Calculated properties

Q: What does r²SCAN+rVV10 give for LiScW2O8 [C2/c]?
A: The bulk modulus is 107 GPa.

Task: estimate the r2SCAN meta-GGA result for ZnIn2Ga3 [Cm].
Answer: shear modulus 14.3 GPa, Young's modulus 39.5 GPa, Poisson ratio 0.38, density 6.84 g/cm³, hydrostatic bulk modulus 52.4 GPa and universal anisotropy index 2.4

Q: What does r2SCAN meta-GGA give for MgPt2In [Cmcm]?
A: The volume is 16.6 Å³/atom.

Q: What does r2SCAN meta-GGA give for rock-salt KF?
A: The energy above hull is 0.0 meV/atom, the cohesive energy is 3.79 eV/atom and the density is 2.57 g/cm³.
In experiments on it, the cohesive energy is 3.77 eV per atom and the density is 2.5257 g/cm³ (NaCl structure, 295 K).

Q: What does r2SCAN meta-GGA give for Y2W2O9 [P21/c]?
A: The computed least direct gap with spin-orbit coupling is 3.62 eV.

Task: estimate the r2SCAN meta-GGA result for Ti5Zn2Ga [I4/mmm] (remark: metallic, and in good metals electrons carry most of the heat).
Answer: bulk over shear modulus 1.77, longitudinal sound speed 5.92 km/s, transverse sound speed 3.36 km/s, mean sound speed 3.74 km/s, Debye temperature 443 K and minimum lattice thermal conductivity 1.1 W/(m K)

Q: What does r²SCAN+rVV10 give for KNiAs [C2/m]?
A: The unscreened plasma energy of free electrons is 2.01 eV, the least unscreened plasma energy over polarisations is 1.33 eV, the lowest plasmon is 11.92 eV, the sunlight absorbed by an opaque piece is 62 % and the width of hyperbolic range is 1.60 eV.

Task: estimate the r²SCAN+rVV10 result for a sheet of Mg2MnI6 [P-31m] (1 layer).
Answer: cleavage energy 0.20 J/m2

Q: What does r2SCAN meta-GGA give for YSc2N3 [P-3m1]?
A: The rms displacement along one axis at 298 K (Y) is 0.054 Å, the rms displacement along one axis at 298 K (Sc) is 0.061 Å and the rms displacement along one axis at 298 K (N) is 0.065 Å.

Q: What does WC give for RbSeS2 [P1] (remark: doubtful: it includes the strain energy of another functional's geometry)?
A: The energy of formation is -0.51 eV/atom.

Task: estimate the r2SCAN meta-GGA result for Zr6CoAl2 [P-62m].
Answer: states at the Fermi level per eV per atom of its element (Zr 4d) 1.07, states at the Fermi level per eV per atom of its element (Co 3d) 0.57 and states at the Fermi level per eV per atom of its element (Al 3p) 0.37

Task: estimate the r2SCAN meta-GGA result for LaNi9Si2 [I41/amd].
Answer: reflectance (450 nm) 59 %, reflectance (550 nm) 64 %, reflectance (633 nm) 66 % and reflectance (650 nm) 66 %

Task: estimate the r2SCAN meta-GGA result for TiV2 [I4/mmm].
Answer: largest spin moment within a sphere 1.78 μB

Task: estimate the r2SCAN meta-GGA result for Cs2InPu3O12 [R-3m].
Answer: hole mass (in the ab plane) 5.4 m_e and hole mass (along c) 27 m_e

Q: What does r²SCAN + SOC give for conduction-band electrons in cubic ZrOS?
A: The Seebeck coefficient at 300 K (doping 1e+18 per cm³) is -651 μV/K, the Seebeck coefficient at 300 K (doping 1e+19 per cm³) is -453 μV/K, the Seebeck coefficient at 300 K (doping 1e+20 per cm³) is -263 μV/K and the Seebeck coefficient at 300 K (doping 1e+21 per cm³) is -100 μV/K.

Q: What does r2SCAN meta-GGA give for Na2MgGeS4 [I-4]?
A: The mean Bader basin volume (Na) is 10.5 Å³, the mean Bader basin volume (Mg) is 6.4 Å³, the mean Bader basin volume (Ge) is 12.8 Å³ and the mean Bader basin volume (S) is 37.5 Å³.